{"formula": "Sb", "sg": "Pm-3m", "xc": "GGA-PBE", "cell volume V (1 atom) [Å³]": 30.24}
{"formula": "Ba6PdPt2Ag", "sg": "R3", "xc": "r²SCAN", "cell volume V (hexagonal axes) [Å³]": 1234, "number of atoms in the cell": 30, "volume per atom [Å³]": 41.12}